Calculated properties

Calculations on AgHg2BSe2S2 (Pmn21) with DFT-HSE06 yield a computed band gap of 1.21 eV.
Calculations on antifluorite Mg2Ge (Fm-3m) with DFT-HSE06 yield a computed band gap of 0.52 eV. In experiments on it, the band gap is 0.55 eV (cubic).
With optB88-vdW, we obtain for a BaMg<sub>2</sub>AuSi(100) slab (I4mm) (4.5 Å film) a computed band gap of 0.00 eV.
With AM05, we obtain for MgPd5 (Cmmm) (+2.4% biaxial strain in the (001) plane, other dimensions held) a computed band gap of 0.00 eV.
With DFT-r2SCAN, we obtain for InCrSe<sub>2</sub> (R3m) a computed band gap of 0.00 eV.
Calculations on MgCrV(PO<sub>4</sub>)<sub>2</sub>F<sub>2</sub> (P-1) with DFT-HSE06 yield a computed band gap of 3.28 eV.
Calculations on chalcostibite CuSbS2 (Pnma) with DFT-HSE06 yield a computed band gap of 1.66 eV. Experiment gives it a band gap of 1.5 eV (direct, p-type).
Calculations on YNbRu<sub>2</sub> (P4/mmm) with DFT-r2SCAN yield a computed band gap of 0.00 eV.
Calculations on LuPdAl (Pnma) (+3% uniaxial strain along [001], other dimensions held) with HISS yield a computed band gap of 0.00 eV.
Calculations on MoGe (Cmcm) with DFT-HSE06 yield a computed band gap of 0.00 eV.
With DFT-HSE06, we obtain for Cr2V4Se9 (C2/c) a computed band gap of 0.00 eV.
With DFT-HSE06, we obtain for C<sub>16</sub>H<sub>18</sub>BrNO<sub>4</sub> (P2<sub>1</sub>) a computed band gap of 3.34 eV.